Calculated properties

r2SCAN run on rhombohedral HgGa4P4Se (R3m, no. 160), (0001) slab, top layer a half layer of Hg, then P finished: workfunction = 4.41 eV